Computed values

crystal; symmetry; case; experimental value; theory; harmonic heat capacity at 298 K by a learned potential [J/(mol K)]
monoclinic GeO3Sr2; P21/c; -; -; PET-MAD, harmonic, at constant volume, on a structure that the potential relaxed and DFT didn't; 127.8
monoclinic O5Sc2Sn; C2/c; -; -; PET-MAD, harmonic, at constant volume, on a structure that the potential relaxed and DFT didn't; 151.2
monoclinic Ge3Ta2Zr; P21/c; -; -; PET-MAD, harmonic, at constant volume, on a structure that the potential relaxed and DFT didn't; 141.6
MgAu2S2; P41212; -; -; PET-MAD, harmonic, at constant volume, on a structure that the potential relaxed and DFT didn't; 113.0
triclinic InNO4Sr; P-1; -; -; PET-MAD, harmonic, at constant volume, on a structure that the potential relaxed and DFT didn't; 134.4
monoclinic Ga8Si; P2/c; -; -; PET-MAD, harmonic, at constant volume, on a structure that the potential relaxed and DFT didn't; 211.5
Na4SrFe3P4O16; P21/c; -; -; a learned potential, harmonic, at constant volume, without any electrons' part, on a structure that the potential relaxed and DFT didn't; 493
ScSi3N5; P21/m; -; -; PET-MAD, harmonic, at constant volume, on a structure that the potential relaxed and DFT didn't; 130.5
InCr2BS6; Pnma; -; -; PET-OMat, harmonic, at constant volume, on a structure that the potential relaxed and DFT didn't; 213
monoclinic CoCu2O5Sb; P21/c; -; -; PET-OMat, harmonic, at constant volume, on a structure that the potential relaxed and DFT didn't; 177.3
La7In3O2; Cmmm; -; -; a learned potential, harmonic, at constant volume, without any electrons' part, on a structure that the potential relaxed and DFT didn't; 286
orthorhombic Ir3P2Pt2; Cmcm; -; -; PET-MAD, harmonic, at constant volume, on a structure that the potential relaxed and DFT didn't; 160.3
hexagonal Al3NTe3; P63/m; -; -; PET-MAD, harmonic, at constant volume, on a structure that the potential relaxed and DFT didn't; 148.4
cubic Cu3Na6O16P4; I-43d; -; -; a learned potential, harmonic, at constant volume, without any electrons' part, on a structure that the potential relaxed and DFT didn't; 505
BiCoTeO6; P-31c; -; -; a learned potential, harmonic, at constant volume, without any electrons' part, on a structure that the potential relaxed and DFT didn't; 162.9
monoclinic Ba2Cl4K2S; Cm; -; -; PET-MAD, harmonic, at constant volume, on a structure that the potential relaxed and DFT didn't; 216.9
orthorhombic B4MoNi2Ta2Tc; Pmm2; -; -; a learned potential, harmonic, at constant volume, without any electrons' part, on a structure that the potential relaxed and DFT didn't; 194
orthorhombic Mn3Ni2O8; Pmn21; -; -; a learned potential, harmonic, at constant volume, on a structure that the potential relaxed and DFT didn't; 231
orthorhombic Ag2O3Si; Cmc21; -; Ag2O3Si (amorphous): heat capacity = 30.36 cal/(mol K) (298 K); a learned potential, harmonic, at constant volume, without any electrons' part, on a structure that the potential relaxed and DFT didn't; 112.8
trigonal Ga3O14Si2Sr3Ta; P321; -; -; a learned potential, harmonic, at constant volume, without any electrons' part, on a structure that the potential relaxed and DFT didn't; 412
monoclinic ClInS4Sb2; C2/m; element: Cl; -; a learned potential, harmonic, at constant volume, without any electrons' part, on a structure that the potential relaxed and DFT didn't; 185.6
tetragonal CO4Ta; P42/mnm; -; -; PET-MAD, harmonic, at constant volume, on a structure that the potential relaxed and DFT didn't; 99.0
monoclinic FMg2Se4V; P21/m; -; -; PET-OMat, harmonic, at constant volume, on a structure that the potential relaxed and DFT didn't; 176.8
cubic In4K3Pt4; I-43m; -; -; a learned potential, harmonic, at constant volume, without any electrons' part, on a structure that the potential relaxed and DFT didn't; 267